DFT results

[r²SCAN with HSE06's shift] glassy HfMgTaOx (Hf:Mg:Ta = 52:30:18) (remark: a learned potential made the glass): computed Tauc gap = 5.054 eV, refractive index at 633 nm = 2.035
[r2SCAN] foordite SnNb2O6, T = 300 K: cubic forces at classical thermal displacements percent of harmonic = 14, four phonon percent of heat carrying phonons scattering = 17, tunnelling percent of conductivity = 25